Simulation summary

## Ta7W2ReSb2 in P-4m2, No. 115
r²SCAN+rVV10 results
cell volume (24 atoms): 418.3 Å³

## GdAg2 in I4/mmm, No. 139
DFT (r2SCAN) results
unit cell volume (6 atoms): 130.6 Å³

## Zr4CdAg in P4/mmm, No. 123
hybrid DFT (HSE06) results
conventional cell volume (6 atoms): 132.1 Å³

## Ag5Au in Pmmm, No. 47
EAM (force field) results
conventional cell volume (Z = 1): 101.7 Å³

## guanajuatite (bismuth triselenide)
r²SCAN+D3(BJ) results
cell volume V (20 atoms): 568.3 Å³

## Zr2Nb2CN3 in Cmmm, No. 65
DFT (r2SCAN) results
unit cell volume (16 atoms): 186.4 Å³

## Pd5PbSb in P4/mmm, No. 123
DFT (PBEsol) results
volume of the conventional unit cell: 121.9 Å³
number of atoms in the cell: 7

## BiTlSe3 in R3m, No. 160
PET-OMAD-S+D3(BJ) (machine-learned potential) results
volume of the unit cell (hexagonal axes, Z = 3): 379.3 Å³

## PtCuAl2 in P2_1, No. 4
DFT (PBEsol) results
cell volume V: 111.1 Å³
number of formula units Z: 2

## Co2RhAl8 in Immm, No. 71
DFT (r2SCAN) results
cell volume (22 atoms): 303.4 Å³

## Li2Be2PSb in P4mm
WC results
volume of the unit cell: 92.24 Å³
number of formula units Z: 1

## Mg3BeO4 in Cm
DFT (PBEsol) results
conventional cell volume (16 atoms): 168.4 Å³

## Ti2PdAl3 in R-3m
DFT (PBEsol) results
unit cell volume (hexagonal axes): 278.4 Å³
number of formula units Z: 3

## LiLaTe2 in R-3m, No. 166
r²SCAN+rVV10 results
conventional cell volume (hexagonal axes, 12 atoms): 377.3 Å³

## KTaTeO6 in Imma, No. 74
hybrid DFT (HSE06) results
cell volume V: 538.2 Å³
number of formula units Z: 4
volume per atom: 14.95 Å³

## Pt3NiGe2Si2 in Pm, No. 6
DFT (PBEsol) results
unit cell volume: 118.3 Å³
number of formula units Z: 1

## NaZn7Ge8As15Se in P1, No. 1
DFT (r2SCAN) results
unit cell volume: 736.6 Å³
number of formula units Z: 1

## wurtzite BeO in P63mc
rSCAN results
unit cell volume: 27.30 Å³
number of formula units Z: 2

## magnesium telluride (MgTe) in Cmc2_1, No. 36
r²SCAN+rVV10 results
unit cell volume (Z = 8): 490.6 Å³

## W2Mo2SSe7 in P3m1, No. 156
PET-OMAD-S+D3(BJ) (machine-learned potential) results
conventional cell volume: 221.1 Å³
number of formula units Z: 1
volume per atom: 18.43 Å³

## B20 PtAl in P213
DFT (r2SCAN) results
unit-cell volume: 116.1 Å³
number of formula units Z: 4
volume per atom: 14.51 Å³

## stannic oxide (SnO2) in P4_2/nmc, No. 137
MACE-MPA-0+D3(BJ) (machine-learned potential) results
unit cell volume: 68.94 Å³
number of formula units Z: 2
volume per atom: 11.49 Å³

## Ba2ZnO2Br2 in C2/m, No. 12
MACE-MPA-0 (machine-learned potential) results
unit-cell volume: 365.2 Å³
number of atoms in the cell: 14
volume per atom: 26.08 Å³

## Hf4CN in Cmmm, No. 65
hybrid DFT (HSE06) results
unit-cell volume: 190.1 Å³
number of formula units Z: 2
volume per atom: 15.84 Å³

## LaTaSi2N4S in P-6c2, No. 188
DFT (r2SCAN) results
unit-cell volume: 816.5 Å³
number of formula units Z: 6

## PbZnSSe in P6_3mc, No. 186
MACE-MPA-0 (machine-learned potential) results
unit cell volume (Z = 2): 233.7 Å³

## BaCa(CO3)2 in P321
DFT (r2SCAN) results
cell volume (30 atoms): 400.5 Å³

## TiNiC in P-62m, No. 189
MS1 results
unit cell volume: 86.89 Å³
number of atoms in the cell: 9
volume per atom: 9.654 Å³

## LaPd2Sb2 in P4/nmm, No. 129
MACE-MPA-0 (machine-learned potential) results
cell volume: 232.7 Å³
number of formula units Z: 2

## Au2Ag2Ga in C2/c, No. 15
PET-MAD-S 1.6 (machine-learned potential) results
unit cell volume: 345.9 Å³
number of atoms in the cell: 20
volume per atom: 17.29 Å³

## WCu2Ni in Pmmm
DFT (r2SCAN) results
unit cell volume: 49.39 Å³
number of formula units Z: 1
volume per atom: 12.35 Å³

## TiMoS5 in Pmn2_1, No. 31
PET-MAD-S 1.6 (machine-learned potential) results
remark: doubtful: it relaxed to a cell whose proportions differ from the given one's by over 8%
cell volume V (Z = 2): 361.1 Å³